BaZn2O3 in Immm was studied in r2SCAN meta-GGA, where its density equals 6.59 g/cm3, its energy relative to competing phases equals 23 meV per atom and its cohesive energy equals 4.28 eV per atom.